{"formula": "NbWMo2", "sg": "P4/mmm, No. 123", "xc": "PBEsol", "conventional cell volume (4 atoms) [Å³]": 63.48}